DFT results

At the r²SCAN level, La<sub>2</sub>Mg<sub>3</sub>Co<sub>2</sub> (C2/m) shows an energy above the convex hull of 109 meV atom⁻¹, an atomisation energy per atom of 3.21 eV per atom, an electronic DOS g(E<sub>F</sub>) of 0.53 per eV per atom, a γ<sub>band</sub> of 8.75 mJ/(mol K²) and a density ρ of 4.73 g/cm³. At the r²SCAN level, Ba2Ga3Al (Cm) shows an energy above the convex hull of 39 meV atom⁻¹, an atomisation energy per atom of 3.18 eV per atom, an electronic DOS g(E<sub>F</sub>) of 0.13 per eV per atom, a γ<sub>band</sub> of 1.86 mJ/(mol K²) and a density ρ of 5.43 g/cm³. According to r2SCAN+rVV10, BaBiAs<sub>2</sub> (C2/m) has an energy above the convex hull of 29 meV atom⁻¹, an atomisation energy per atom of 3.44 eV per atom, an electronic DOS g(E<sub>F</sub>) of 0.11 per eV per atom, a γ<sub>band</sub> of 1.04 mJ/(mol K²), a density ρ of 6.75 g/cm³ and a DFT+SOC formation energy of -0.699 eV per atom. At the r²SCAN level, SrAlSi<sub>2</sub> (P-3m1) shows an energy above the convex hull of 14 meV atom⁻¹, an atomisation energy per atom of 4.05 eV per atom, an electronic DOS g(E<sub>F</sub>) of 0.16 per eV per atom, a γ<sub>band</sub> of 1.56 mJ/(mol K²) and a density ρ of 3.10 g/cm³. At the r²SCAN level, Ti<sub>5</sub>Rh<sub>6</sub>Sn (Immm) shows an energy above the convex hull of 32 meV atom⁻¹, an atomisation energy per atom of 5.73 eV per atom, an electronic DOS g(E<sub>F</sub>) of 0.50 per eV per atom, a γ<sub>band</sub> of 14.3 mJ/(mol K²), a density ρ of 8.97 g/cm³ and a DFT+SOC formation energy of -0.780 eV per atom. According to r²SCAN, La3CoRu (P21/m) has an energy above the convex hull of 82 meV atom⁻¹, an atomisation energy per atom of 4.70 eV per atom, an electronic DOS g(E<sub>F</sub>) of 0.65 per eV per atom, a γ<sub>band</sub> of 7.65 mJ/(mol K²) and a density ρ of 7.53 g/cm³. At the r²SCAN level, Sc<sub>4</sub>Co<sub>3</sub>In<sub>16</sub> (P4/mmm) shows an energy above the convex hull of 55 meV atom⁻¹, an atomisation energy per atom of 3.21 eV per atom, an electronic DOS g(E<sub>F</sub>) of 0.25 per eV per atom, a γ<sub>band</sub> of 13.3 mJ/(mol K²) and a density ρ of 7.45 g/cm³. At the r²SCAN level, CoTi<sub>4</sub>S<sub>8</sub> (C2/m) shows an energy above the convex hull of 0.0 meV atom⁻¹, an atomisation energy per atom of 5.05 eV per atom, an electronic DOS g(E<sub>F</sub>) of 0.30 per eV per atom, a γ<sub>band</sub> of 9.2 mJ/(mol K²) and a density ρ of 3.67 g/cm³. According to r²SCAN, Sc<sub>3</sub>Ru<sub>2</sub>Cu (P4/mmm) has an energy above the convex hull of 2 meV atom⁻¹, an atomisation energy per atom of 5.29 eV per atom, an electronic DOS g(E<sub>F</sub>) of 0.53 per eV per atom, a γ<sub>band</sub> of 7.44 mJ/(mol K²) and a density ρ of 6.70 g/cm³. According to r²SCAN, CaIrPt (Imma) has an energy above the convex hull of 10 meV atom⁻¹, an atomisation energy per atom of 5.74 eV per atom, an electronic DOS g(E<sub>F</sub>) of 0.50 per eV per atom, a γ<sub>band</sub> of 3.51 mJ/(mol K²), a density ρ of 13.02 g/cm³ and a DFT+SOC formation energy of -0.765 eV per atom. According to r²SCAN, Ta<sub>4</sub>Mn<sub>3</sub>Ru (Pmmm) has an energy above the convex hull of 8 meV atom⁻¹, an atomisation energy per atom of 6.18 eV per atom, an electronic DOS g(E<sub>F</sub>) of 0.26 per eV per atom, a γ<sub>band</sub> of 4.80 mJ/(mol K²), a density ρ of 14.14 g/cm³ and a DFT+SOC formation energy of -0.213 eV per atom. According to r²SCAN, Ni7PdSi8 (P-1) has an energy above the convex hull of 21 meV atom⁻¹, an atomisation energy per atom of 5.09 eV per atom, an electronic DOS g(E<sub>F</sub>) of 0.27 per eV per atom, a γ<sub>band</sub> of 10.1 mJ/(mol K²) and a density ρ of 6.27 g/cm³. According to r²SCAN, tetragonal La₆AlBi (P4/mmm) has an energy above the convex hull of 62 meV atom⁻¹, an atomisation energy per atom of 4.09 eV per atom, an electronic DOS g(E<sub>F</sub>) of 1.39 per eV per atom, a γ<sub>band</sub> of 26.32 mJ/(mol K²), a density ρ of 6.96 g/cm³ and a DFT+SOC formation energy of -0.400 eV per atom. According to r²SCAN, Fe<sub>5</sub>Pt<sub>6</sub>Al (Cmmm) has an energy above the convex hull of 6 meV atom⁻¹, an atomisation energy per atom of 5.55 eV per atom, an electronic DOS g(E<sub>F</sub>) of 0.53 per eV per atom, a γ<sub>band</sub> of 14.9 mJ/(mol K²), a density ρ of 14.62 g/cm³ and a DFT+SOC formation energy of -0.446 eV per atom. According to r²SCAN, YCu2GaGe (P4/nmm) has an energy above the convex hull of 0.0 meV atom⁻¹, an atomisation energy per atom of 4.29 eV per atom, an electronic DOS g(E<sub>F</sub>) of 0.30 per eV per atom, a γ<sub>band</sub> of 3.60 mJ/(mol K²) and a density ρ of 7.16 g/cm³. According to r2SCAN+rVV10, Na<sub>2</sub>MgUTe<sub>4</sub> (P2/m) has an energy above the convex hull of 19 meV atom⁻¹, an atomisation energy per atom of 3.59 eV per atom, an electronic DOS g(E<sub>F</sub>) of 0.26 per eV per atom, a γ<sub>band</sub> of 4.96 mJ/(mol K²), a density ρ of 5.61 g/cm³ and a DFT+SOC formation energy of -1.079 eV per atom. At the r²SCAN level, V<sub>2</sub>CrNiIr<sub>2</sub>Al<sub>2</sub> (P-4m2) shows an energy above the convex hull of 54 meV atom⁻¹, an atomisation energy per atom of 5.46 eV per atom, an electronic DOS g(E<sub>F</sub>) of 0.51 per eV per atom, a γ<sub>band</sub> of 9.60 mJ/(mol K²), a density ρ of 10.31 g/cm³ and a DFT+SOC formation energy of -0.597 eV per atom. According to r2SCAN+rVV10, UNBr (R-3m) has an energy above the convex hull of 25 meV atom⁻¹, an atomisation energy per atom of 5.91 eV per atom, an electronic DOS g(E<sub>F</sub>) of 0.74 per eV per atom, a γ<sub>band</sub> of 5.22 mJ/(mol K²), a density ρ of 8.61 g/cm³ and a DFT+SOC formation energy of -1.835 eV per atom. According to r²SCAN, Hf<sub>2</sub>ZrCu<sub>4</sub>Ge<sub>4</sub> (Immm) has an energy above the convex hull of 36 meV atom⁻¹, an atomisation energy per atom of 4.95 eV per atom, an electronic DOS g(E<sub>F</sub>) of 0.40 per eV per atom, a γ<sub>band</sub> of 10.3 mJ/(mol K²), a density ρ of 9.68 g/cm³ and a DFT+SOC formation energy of -0.447 eV per atom. According to r²SCAN, La<sub>3</sub>AuGa<sub>2</sub> (P4/mmm) has an energy above the convex hull of 78 meV atom⁻¹, an atomisation energy per atom of 4.16 eV per atom, an electronic DOS g(E<sub>F</sub>) of 0.96 per eV per atom, a γ<sub>band</sub> of 13.62 mJ/(mol K²), a density ρ of 7.76 g/cm³ and a DFT+SOC formation energy of -0.686 eV per atom. According to r²SCAN, Fe<sub>2</sub>NiGa (I4/mmm) has an energy above the convex hull of 66 meV atom⁻¹, an atomisation energy per atom of 4.35 eV per atom, an electronic DOS g(E<sub>F</sub>) of 0.98 per eV per atom, a γ<sub>band</sub> of 9.28 mJ/(mol K²) and a density ρ of 8.38 g/cm³. According to r2SCAN+U+rVV10, CuPtCl<sub>5</sub> (C2/c) has an energy above the convex hull of 66 meV atom⁻¹, an electronic DOS g(E<sub>F</sub>) of 0.23 per eV per atom, a γ<sub>band</sub> of 3.85 mJ/(mol K²), a density ρ of 4.47 g/cm³ and a DFT+SOC formation energy of -0.587 eV per atom. At the r²SCAN level, NiSbF (Pmn21) shows an energy above the convex hull of 446 meV atom⁻¹, an atomisation energy per atom of 3.50 eV per atom, an electronic DOS g(E<sub>F</sub>) of 0.22 per eV per atom, a γ<sub>band</sub> of 1.53 mJ/(mol K²), a density ρ of 6.53 g/cm³ and a DFT+SOC formation energy of -0.802 eV per atom. Experiment gives YNi4Al (Haucke compound, P6/mmm) a Sommerfeld coefficient of 11.82 mJ/(mol K²) (polycrystal, low-temperature calorimetry). At the r²SCAN level, YNi4Al (F-43m) shows an energy above the convex hull of 94 meV atom⁻¹, an atomisation energy per atom of 4.79 eV per atom, an electronic DOS g(E<sub>F</sub>) of 0.69 per eV per atom, a γ<sub>band</sub> of 9.78 mJ/(mol K²) and a density ρ of 7.20 g/cm³. At the r2SCAN+rVV10 level, CdSnBi<sub>2</sub> (I-42d) shows an energy above the convex hull of 82 meV atom⁻¹, an atomisation energy per atom of 2.39 eV per atom, an electronic DOS g(E<sub>F</sub>) of 0.04 per eV per atom, a γ<sub>band</sub> of 0.40 mJ/(mol K²), a density ρ of 7.18 g/cm³ and a DFT+SOC formation energy of 0.084 eV per atom. According to r²SCAN, SrAg<sub>2</sub>In<sub>4</sub> (Pnma) has an energy above the convex hull of 15 meV atom⁻¹, an atomisation energy per atom of 2.75 eV per atom, an electronic DOS g(E<sub>F</sub>) of 0.31 per eV per atom, a γ<sub>band</sub> of 5.11 mJ/(mol K²) and a density ρ of 7.42 g/cm³. At the r²SCAN level, Ti6Bi2N (P-3m1) shows an energy above the convex hull of 64 meV atom⁻¹, an atomisation energy per atom of 4.75 eV per atom, an electronic DOS g(E<sub>F</sub>) of 0.88 per eV per atom, a γ<sub>band</sub> of 18.63 mJ/(mol K²), a density ρ of 7.91 g/cm³ and a DFT+SOC formation energy of -0.559 eV per atom. At the r²SCAN level, YAgAuAl (F-43m) shows an energy above the convex hull of 107 meV atom⁻¹, an atomisation energy per atom of 4.06 eV per atom, an electronic DOS g(E<sub>F</sub>) of 0.34 per eV per atom, a γ<sub>band</sub> of 3.20 mJ/(mol K²), a density ρ of 8.94 g/cm³ and a DFT+SOC formation energy of -0.568 eV per atom. According to r²SCAN, Pd<sub>14</sub>GaTe (Amm2) has an energy above the convex hull of 86 meV atom⁻¹, an atomisation energy per atom of 4.03 eV per atom, an electronic DOS g(E<sub>F</sub>) of 1.02 per eV per atom, a γ<sub>band</sub> of 38.4 mJ/(mol K²), a density ρ of 11.41 g/cm³ and a DFT+SOC formation energy of -0.121 eV per atom. According to r²SCAN, Mg<sub>14</sub>CrZn (P-6m2) has an energy above the convex hull of 50 meV atom⁻¹, an atomisation energy per atom of 1.77 eV per atom, an electronic DOS g(E<sub>F</sub>) of 0.36 per eV per atom, a γ<sub>band</sub> of 13.8 mJ/(mol K²) and a density ρ of 2.22 g/cm³. At the r2SCAN+rVV10 level, CaLa<sub>2</sub>SnO (P4/mmm) shows an energy above the convex hull of 66 meV atom⁻¹, an atomisation energy per atom of 5.10 eV per atom, an electronic DOS g(E<sub>F</sub>) of 0.74 per eV per atom, a γ<sub>band</sub> of 8.70 mJ/(mol K²), a density ρ of 6.10 g/cm³ and a DFT+SOC formation energy of -1.701 eV per atom. According to r²SCAN, NiPdAuZn (F-43m) has an energy above the convex hull of 116 meV atom⁻¹, an atomisation energy per atom of 3.60 eV per atom, an electronic DOS g(E<sub>F</sub>) of 0.51 per eV per atom, a γ<sub>band</sub> of 4.80 mJ/(mol K²), a density ρ of 12.72 g/cm³ and a DFT+SOC formation energy of -0.199 eV per atom.